First-principles data

At the DFT (PBEsol) level, Au6Ga in R-3 (at 5 GPa) shows a near-Fermi-level density of states (DOS, window half-width ≈ 0.2 eV) of 0.327 states/eV per atom.

At the DFT (PBEsol) level, RhCu in P4mm (on the lattice of PtCu) shows a near-Fermi-level density of states (DOS, window half-width ≈ 0.2 eV) of 1.306 states/eV per atom, a free-carrier plasma energy averaged over all directions of 4.696 eV, an intraband plasma energy for polarisation parallel to the basal plane of 5.007 eV, a Drude plasma energy ħω_p along the c axis of 4.004 eV, a direction-averaged ρλ of 7.900 10⁻¹⁶ Ω m² and an ab-plane ρ × λ of 6.718 10⁻¹⁶ Ω m².

According to DFT-LDA, beta-polonium has a near-Fermi-level density of states (DOS, window half-width ≈ 0.2 eV) of 0.576 states/eV per atom and an average vF of 15.74 10⁵ m/s.

At the r2SCAN meta-GGA level, Y3NiZn2Al3 in P-62m (+2% uniaxial strain along [0001], other dimensions held) shows a near-Fermi-level density of states (DOS, window half-width ≈ 0.2 eV) of 0.628 states/eV per atom, an elastic strain energy of 2.461 meV per atom and a uniaxial stress (tension positive) of 2.123 GPa.

At the DFT (PBEsol) level, Pt3Cu7 in Cm shows a near-Fermi-level density of states (DOS, window half-width ≈ 0.2 eV) of 0.451 states/eV per atom.

According to optB86b-vdW, ZrRuZn in P-62m has a near-Fermi-level density of states (DOS, window half-width ≈ 0.2 eV) of 0.690 states/eV per atom.

According to DFT-LDA, Y4Au3Li in P4/mmm has a near-Fermi-level density of states (DOS, window half-width ≈ 0.2 eV) of 0.691 states/eV per atom.

At the LDA (VWN) level, YPdRhGe2 in I-4m2 shows a near-Fermi-level density of states (DOS, window half-width ≈ 0.2 eV) of 0.700 states/eV per atom.